{"compound": "K₂BeO₂", "space_group": "I4/mmm", "method": "MACE-MPA-0 (machine-learned potential)", "lowest q = 0 optical phonon frequency ν_opt (minus sign if imaginary) [cm-1]": 74.17}
{"compound": "Rb₃Ru₂Cl₉", "space_group": "P6₃/mmc", "system": "at 300 K", "method": "r2SCAN+rVV10", "single-grain lattice thermal conductivity κ_l (a axis, 100 nm grain) [W m-1 K-1]": 0.55, "intragranular κ_lat along the b axis (grain size 100 nm) [W m-1 K-1]": 0.55, "grain-interior phonon thermal conductivity parallel to c at 100 nm grain size [W m-1 K-1]": 0.60}
{"compound": "NbV₂Rh₃", "space_group": "P4/mmm", "method": "SCAN", "E_f [eV atom⁻¹]": -0.5}
{"compound": "Sr2ZnZrSe5", "space_group": "Cmc21", "method": "r2SCAN+rVV10", "energy above the convex hull [meV/atom]": 18, "cohesive energy [eV atom⁻¹]": 4.54, "volumetric mass density [g cm⁻³]": 5.26}
{"compound": "TaOsZnAl", "space_group": "F4̄3m", "method": "HSE06 hybrid DFT", "computed E_g [eV]": 0.6}
{"compound": "BaCrV₂O₈", "space_group": "P3̄m1", "method": "r2SCAN+U", "E_f [eV atom⁻¹]": -2.5}
{"compound": "Cu2MoTe4", "space_group": "I-42m", "method": "r2SCAN+rVV10 shifted to the HSE06 gap", "computed excess of the optical onset over the energy gap [eV]": 0.24, "direct absorption edge (α = 10 μm⁻¹) [eV]": 1.57, "direct absorption coefficient at 589 nm [per μm]": 46, "ideal PCE at 0.5 μm absorber thickness (direct transitions only) [%]": 21.2}
{"compound": "β-gallium monosulfide", "space_group": "P6₃/mmc", "method": "G₀W₀@r2SCAN", "computed difference between the direct and fundamental G0W0 band gaps without excitonic effects [eV]": 0.25}